First-principles data

Crystal	Space group	Case	Functional	Calculated band gap [eV]
Sn0.929Zr0.071O2	P42/mnm, #136	disordered solid solution	HSE06	3.08